PBEsol+DMFT gives W2TiS2Se4 (P3m1, trigonal) an electronic heat capacity coefficient γ of 3.744 mJ/(mol K²).
PBEsol+DMFT gives Zr2FeAl3 (R-3m, rhombohedral) an electronic heat capacity coefficient γ of 27.396 mJ/(mol K²).